Simulation summary

[r²SCAN] orthorhombic-I HfO2 [Pbca]: unit cell volume = 265.2 Å³, number of atoms in the cell = 24
[r2SCAN+U] Cu2O(SO4) [P43212]: unit cell volume (Z = 4) = 347.2 Å³
[r2SCAN+rVV10] RhBr2Cl [Fddd]: unit cell volume (64 atoms) = 1572 Å³, volume per atom = 24.57 Å³
[r²SCAN] Hf2WTc2Os [P4/mmm]: unit cell volume (Z = 1) = 98.46 Å³
[r2SCAN+rVV10] PbGeAs2 [R3m]: unit cell volume (hexagonal axes) = 363.3 Å³, number of formula units Z = 3, volume per atom = 30.28 Å³
[r²SCAN] Hf3AlN [Cmcm]: cell volume (Z = 4) = 331.6 Å³, volume per atom = 16.58 Å³
[PET-OMat-S (machine-learned potential)] Ti2CrRh [P4/mmm]: unit-cell volume (Z = 1) = 57.38 Å³
[GGA-PBE] PbC6 [P6/mmm]: unit cell volume (7 atoms) = 120.5 Å³